{"formula": "La4In4SeS", "sg": "C2/m, monoclinic", "xc": "r²SCAN", "mean distance from the In site to its 3 nearest neighbours [Å]": 2.766}